Formula; Method; Work of separation [J/m²]; Shortest distance across [Å]
F-43m gallium arsenide (111)B grown on R-3m thallium bismuth sulfide (0001); r2SCAN+rVV10; 0.60; 2.36